Simulation summary

formula & symmetry & functional & field gradient Vzz (Ba) [×10²¹ V/m²] & field gradient Vzz (Sc) [×10²¹ V/m²] & field gradient Vzz (Sn) [×10²¹ V/m²] & field gradient Vzz (O) [×10²¹ V/m²] & field gradient's asymmetry (O) & quadrupole coupling size (O) [MHz] \\
\hline
Ba₂ScSnO₆ & No. 225 & r2SCAN & 0.00 & 0.00 & 0.00 & 2.95 & 0.00 & 1.82 \\